| Compound | Space group | Theory | Result |
|---|---|---|---|
| orthorhombic Al2SrSe4 | #66 | PET-OMat-S (machine-learned potential) | volume of the unit cell (Z = 4) 776.4 Å³; volume per atom 27.73 Å³ |
| hexagonal LaLiSi | #189 | r²SCAN | unit cell volume 212.5 Å³; number of atoms in the cell 9 |
| hexagonal Na3Bi | P63/mmc | GGA-PBEsol | unit cell volume 232.0 Å³; number of atoms in the cell 8; volume per atom 29.00 Å³ |
| monoclinic CrCoY2O6 | #14 | r²SCAN | cell volume V (Z = 2) 211.8 Å³ |
| CuTi12N10 | P2/m | r²SCAN | unit cell volume (23 atoms) 237.6 Å³; volume per atom 10.33 Å³ |
| trigonal SnPdNiAu | #156 | GGA-PBEsol | volume of the unit cell 70.73 Å³; number of formula units Z 1; volume per atom 17.68 Å³ |
| Na4Sr2O(PO4)2 | I4/mmm | r²SCAN | unit cell volume (Z = 2) 487.6 Å³ |
| tetragonal Pd3Pt3Fe2 | #99 | EAM (force field) | conventional cell volume (Z = 1) 111.1 Å³ |
| TlTaBr6Cl2 | P-1 | r2SCAN+rVV10 | unit cell volume 297.0 Å³; number of atoms in the cell 10; volume per atom 29.70 Å³ |
| bcc Na | - | DFT-LDA | volume of the conventional unit cell 66.65 Å³; number of atoms in the cell 2; volume per atom 33.32 Å³ |
| orthorhombic PtIr | #51 | r2SCAN-L | cell volume V 60.80 Å³; number of atoms in the cell 4 |
| cubic La3SCl3 | #214 | r2SCAN+rVV10 | conventional cell volume 1534 Å³; number of atoms in the cell 56 |
| monoclinic SnInAg2 | #11 | GGA-PBEsol | unit-cell volume (8 atoms) 167.2 Å³ |
| Mo2CoAs3 | P21/m | r²SCAN | volume of the conventional unit cell 373.2 Å³; number of formula units Z 4 |
| tetragonal Ga4BAs5 | #82 | r²SCAN | conventional cell volume 412.2 Å³; number of formula units Z 2 |
| orthorhombic VKO3 | #63 | r²SCAN | volume of the conventional unit cell 351.4 Å³; number of atoms in the cell 20 |
| SrGa4O7 | C2/c | HSE | volume of the unit cell (48 atoms) 686.9 Å³ |
| tetragonal AgZrTi | #107 | r²SCAN | cell volume 114.9 Å³; number of formula units Z 2; volume per atom 19.15 Å³ |
| tetragonal W3Al2Ta | #123 | TPSS | cell volume V (Z = 1) 94.71 Å³ |
| HfZrO4 | Pc | GGA-PBEsol | volume of the unit cell (12 atoms) 133.2 Å³ |
| monoclinic HgCd3Cl5Br3 | #8 | MACE-MPA-0+D3(BJ) (machine-learned potential) | unit cell volume 650.1 Å³; number of formula units Z 2 |
| cubic RuMo | #221 | GGA-PBE | unit-cell volume 30.14 Å³; number of atoms in the cell 2; volume per atom 15.07 Å³ |
| triclinic Ga8Hg14CuAg8GdS32 | #1 | r²SCAN | unit cell volume (Z = 1) 1508 Å³; volume per atom 23.56 Å³ |
| orthorhombic Fe2Sr3O5 | #71 | r2SCAN+rVV10 | cell volume 285.4 Å³; number of formula units Z 2 |
| monoclinic CoSi3P3 | #4 | r2SCAN+rVV10 | unit cell volume 426.7 Å³; number of atoms in the cell 28 |
| cubic Mg3Nd | #225 | r²SCAN | unit cell volume (Z = 4) 405.6 Å³ |
| chalcopyrite SnMgAs2 | - | r2SCAN+rVV10 | volume of the conventional unit cell (Z = 4) 437.1 Å³ |
| rhombohedral CaSiGe | #160 | GGA-PBEsol | unit cell volume (hexagonal axes) 204.7 Å³; number of formula units Z 3 |
| PdPb7Bi2 | I-4 | r²SCAN | unit cell volume (40 atoms) 1236 Å³ |
| trigonal CoMg2Br6 | #162 | rev-vdW-DF2 | volume of the unit cell (Z = 1) 231.3 Å³ |
| tetragonal PbCu2NP | #123 | WC | unit cell volume (5 atoms) 78.37 Å³ |
| tetragonal OsTaBi2O8 | #82 | GGA-PBE | cell volume V 333.7 Å³; number of formula units Z 2; volume per atom 13.91 Å³ |